First-principles data

IrRhAl₂ in P3m1 | DFT-LDA | formation energy -0.33 eV per atom
Al₂GaPAs₂ in P1 | GGA-PBEsol | formation energy -0.42 eV per atom